Formula, Symmetry, System, Theory, Remark, Se–host binding energy for a single guest atom [eV]
Sc4HfN5, Immm, interstitial Se, r2SCAN meta-GGA, "with one N atom pushed out of its site, with the framework broken", -6.55